r²SCAN predicts that the (010) face of double perovskite Sr2LuIrO6 (outermost layer O, subsurface O and Sr) has a moment within spheres of topmost atoms (Ir) of 0.72 μB.
r2SCAN+rVV10 predicts that the (0001) face of Pr2Co2I (P63/mmc) (outermost layer a half-occupied layer of I, subsurface Pr) (remark: 4f moments left out) has a moment within spheres of topmost atoms (Co) of 1.69 μB.
r2SCAN+U gives the (001) face of Rb2CoF4 (I4/mmm) (outermost layer RbF, subsurface CoF2) a moment within spheres of topmost atoms (Co) of 2.62 μB.
r2SCAN+U gives the (10-1) face of NaCr3O8 (C2/m) (outermost layer 2 O, subsurface 2 O and Cr) a moment within spheres of topmost atoms (Cr) of 0.05 μB.
r2SCAN+U gives the (110) surface of Sr2MnGaO5 (Ima2) (ending in half a plane of Mn over SrO) a moment within spheres of topmost atoms (Mn) of 3.68 μB.
r²SCAN predicts that the (100) face of Y3Co2 (Pnnm) (outermost layer Y, subsurface Co) has a moment within spheres of topmost atoms (Co) of 1.26 μB.
r²SCAN gives the (10-12) face of CrB2 (chromium diboride) (P63/mmc) (outermost layer Cr, subsurface B) a moment within spheres of topmost atoms (Cr) of 1.89 μB.
r²SCAN gives the (001) face of EuMgPb (Pnma) (outermost layer Eu, subsurface Pb) a moment within spheres of topmost atoms (Eu) of 6.98 μB.
r2SCAN+rVV10 gives the (-111) face of Cs4MnAs2S8 (P-1) (outermost layer S, subsurface 2 Cs) a moment within spheres of topmost atoms (Mn) of 4.19 μB.
r²SCAN predicts that the (110) face of Ni3Ga (Pm-3m) (outermost layer a half-occupied layer of NiGa, subsurface 2 Ni) has a moment within spheres of topmost atoms (Ni) of 0.53 μB.
r2SCAN+U predicts that the (100) surface of Mn2Si(P2O7)2 (C2/c) (ending in Mn over O) has a moment within spheres of topmost atoms (Mn) of 4.10 μB.
r²SCAN gives the (111) face of Ti3Sn (Pm-3m) (outermost layer Ti3Sn, subsurface Ti3Sn) a moment within spheres of topmost atoms (Ti) of 1.31 μB.